When HfSnWSe<sub>6</sub> [P1] is calculated with r2SCAN+rVV10, the volume of the conventional unit cell is 1817 Å³ and the number of atoms in the cell is 72.